Calculated properties

* rhombohedral Li₃YPt₂In₂ [R3m]: DFT (r2SCAN) unit cell volume (hexagonal axes, 24 atoms) 430.1 Å³, volume per atom 17.92 Å³
* monoclinic Sr₂CaIrO₆ [P2₁/c]: DFT (r2SCAN) unit cell volume (20 atoms) 275.4 Å³
* Sr2Sc2O2S3 [C2/m]: DFT (r2SCAN) unit cell volume 355.7 Å³, number of formula units Z 2, volume per atom 19.76 Å³
* HgRh2NiC [P4/mmm]: DFT (r2SCAN) unit cell volume 64.79 Å³, number of atoms in the cell 5, volume per atom 12.96 Å³
* monoclinic Sc₄Pt₂CuCd [C2/m]: PET-OMAD-S (machine-learned potential) unit cell volume (16 atoms) 284.4 Å³
* cubic AlGa₃P₄ [P-43m]: CHGNet 0.3.0 (machine-learned potential) unit cell volume 166.2 Å³, number of atoms in the cell 8
* Sn2CGe [P-4m2]: DFT-PBE unit cell volume 90.35 Å³, number of formula units Z 1
* tetragonal TlBiTeSe [P4/mmm]: DFT-PBE unit cell volume (4 atoms) 126.0 Å³
* B4N3P [Pmm2]: DFT-PBEsol unit cell volume 57.50 Å³, number of formula units Z 1
* tetragonal PtPdFe₃ [I4mm]: DFT-PBEsol unit cell volume 128.1 Å³, number of atoms in the cell 10
* monoclinic Hf₂Mn₄Al₃C₃ [C2/c]: DFT (r2SCAN) unit cell volume 598.6 Å³, number of atoms in the cell 48, volume per atom 12.47 Å³
* trigonal SiGe [P3m1]: DFT (r2SCAN) unit cell volume (38 atoms) 809.2 Å³
* cubic Cu₃NiAl₈ [Pm-3m]: hybrid DFT (HSE06) unit cell volume (Z = 1) 188.3 Å³
* trigonal HfGeTi₂O₈ [P3]: optB88-vdW unit cell volume 296.3 Å³, number of formula units Z 1
* tetragonal Cd₂SeTe [P4/mmm]: DFT-PBEsol unit cell volume (4 atoms) 99.35 Å³
* Sn2ZrTiO6 [P4mm]: DFT (LDA) unit cell volume (10 atoms) 129.5 Å³
* tetragonal K₂Ac₂Hf₃O₁₀ [I4/mmm]: DFT (r2SCAN) unit cell volume (34 atoms) 521.2 Å³, volume per atom 15.33 Å³
* rhombohedral Sb: PET-OMat-S (machine-learned potential) unit cell volume (hexagonal axes, 6 atoms) 192.2 Å³
* hexagonal VWPt₆ [P-6m2]: PET-OMat-S (machine-learned potential) unit cell volume (8 atoms) 122.3 Å³
* C6O3N6 [P21]: r²SCAN+D4 unit cell volume 387.6 Å³, number of atoms in the cell 30
* rhombohedral CaYMg₁₇ [R3m]: DFT (r2SCAN) unit cell volume (hexagonal axes, Z = 3) 1390 Å³, volume per atom 24.39 Å³
* Nb3GaGe [Pmc21]: DFT (r2SCAN) unit cell volume 167.1 Å³, number of atoms in the cell 10
* rhombohedral InSbSe₃ [R3m]: PET-MAD-S 1.6+D3(BJ) (machine-learned potential) unit cell volume (hexagonal axes, Z = 3) 387.4 Å³
* Ge: DFT (LDA) unit cell volume (8 atoms) 178.1 Å³
* monoclinic LiVO₂F₂ [P2₁/c]: DFT (r2SCAN) unit cell volume 247.4 Å³, number of formula units Z 4
* VHPO4 [Cmcm]: r²SCAN+U unit cell volume (28 atoms) 251.2 Å³
* monoclinic Y₈MnSc₁₈N₂₇ [C2/m]: r²SCANh unit cell volume 1323 Å³, number of formula units Z 2
* orthorhombic MoBr₂F₂ [Cmce]: r²SCAN+U+rVV10 unit cell volume 465.4 Å³, number of atoms in the cell 20
* hexagonal La₃Sb [P6₃/mmc]: DFT (r2SCAN) unit cell volume (8 atoms) 253.4 Å³
* CaNiIn2O5 [C2/m]: r²SCAN+U unit cell volume (36 atoms) 428.8 Å³
* W2Ir3Zn [P4/mmm]: MS2 unit cell volume 85.32 Å³, number of atoms in the cell 6
* AlIn5N2As3Sb [P1]: DFT (r2SCAN) unit cell volume (Z = 1) 280.1 Å³, volume per atom 23.34 Å³